Simulation summary

1. tetragonal AlFeN<sub>2</sub> [I-42d]: DFT (r2SCAN) volume of the conventional unit cell (Z = 4) 172.6 Å³, volume per atom 10.79 Å³
2. trigonal C<sub>2</sub>Ge<sub>2</sub>PbSi<sub>3</sub> [P3m1]: GFN1-xTB (tight binding) unit cell volume (8 atoms) 138.8 Å³
3. rhombohedral Bi<sub>8</sub>CsN<sub>8</sub>Zr<sub>12</sub> [R-3m]: DFT (r2SCAN) cell volume (hexagonal axes) 1958 Å³, number of formula units Z 3, volume per atom 22.50 Å³
4. hexagonal C<sub>2</sub>SiW [P6<sub>3</sub>mc]: DFT-PBEsol conventional cell volume 92.34 Å³, number of atoms in the cell 8
5. hexagonal Ag<sub>2</sub>F<sub>6</sub>Th [P-62m]: r²SCAN+rVV10 volume of the conventional unit cell 125.9 Å³, number of formula units Z 1
6. LaMo2Si2C [P4/mmm]: vdW-DF3-opt2 volume of the unit cell 97.59 Å³, number of formula units Z 1
7. BiScF6 [R-3]: hybrid DFT (HSE06) volume of the unit cell (hexagonal axes) 472.3 Å³, number of formula units Z 3, volume per atom 19.68 Å³
8. perovskite yttrium orthoferrite: rev-vdW-DF2 volume of the conventional unit cell (Z = 4) 223.8 Å³